{"formula": "Zr7N6Cl2", "sg": "#164", "xc": "r²SCAN+rVV10, harmonic", "high-to-low edge ratio of the lowest-lying vibrational band gap at the r2SCAN level (1 if no gap opens)": 1.28, "E_ZPE (r2SCAN) [meV per atom]": 56.5, "vibrational entropy S_vib at 298 K (r2SCAN) [J/(mol K)]": 321}
{"formula": "V7SbO20", "sg": "P4/n", "xc": "r²SCAN+rVV10, harmonic", "high-to-low edge ratio of the lowest-lying vibrational band gap at the r2SCAN level (1 if no gap opens)": 1.15, "E_ZPE (r2SCAN) [meV per atom]": 75.8, "vibrational entropy S_vib at 298 K (r2SCAN) [J/(mol K)]": 521}
{"formula": "cubic zirconium vanadate (ZrV2O7)", "sg": "#205", "xc": "r²SCAN, harmonic", "high-to-low edge ratio of the lowest-lying vibrational band gap at the r2SCAN level (1 if no gap opens)": 1.07, "E_ZPE (r2SCAN) [meV per atom]": 72.2, "vibrational entropy S_vib at 298 K (r2SCAN) [J/(mol K)]": 218}
{"formula": "CdAlAsSe", "sg": "#160", "xc": "r²SCAN+rVV10, harmonic", "high-to-low edge ratio of the lowest-lying vibrational band gap at the r2SCAN level (1 if no gap opens)": 1.11, "E_ZPE (r2SCAN) [meV per atom]": 29.7, "vibrational entropy S_vib at 298 K (r2SCAN) [J/(mol K)]": 156.8}
{"formula": "phenacite-type germanium nitride (Ge3N4)", "xc": "r²SCAN, harmonic", "high-to-low edge ratio of the lowest-lying vibrational band gap at the r2SCAN level (1 if no gap opens)": 1.62, "E_ZPE (r2SCAN) [meV per atom]": 88.5, "vibrational entropy S_vib at 298 K (r2SCAN) [J/(mol K)]": 105.0, "measured": "Ge3N4 (phase not stated): standard entropy 167 J/(mol K) (298 K)"}
{"formula": "barium aluminum nitride Ba3Al3N5", "sg": "#2", "xc": "r²SCAN, harmonic", "high-to-low edge ratio of the lowest-lying vibrational band gap at the r2SCAN level (1 if no gap opens)": 1, "E_ZPE (r2SCAN) [meV per atom]": 64.8, "vibrational entropy S_vib at 298 K (r2SCAN) [J/(mol K)]": 236}
{"formula": "calcium zirconium arsenide CaZrAs2", "sg": "#166", "xc": "r²SCAN, harmonic", "high-to-low edge ratio of the lowest-lying vibrational band gap at the r2SCAN level (1 if no gap opens)": 1, "E_ZPE (r2SCAN) [meV per atom]": 30.0, "vibrational entropy S_vib at 298 K (r2SCAN) [J/(mol K)]": 132.0}
{"formula": "LiNbO3-type magnesium metastannate (MgSnO3)", "xc": "r²SCAN, harmonic", "high-to-low edge ratio of the lowest-lying vibrational band gap at the r2SCAN level (1 if no gap opens)": 1.16, "E_ZPE (r2SCAN) [meV per atom]": 71.7, "vibrational entropy S_vib at 298 K (r2SCAN) [J/(mol K)]": 80.5}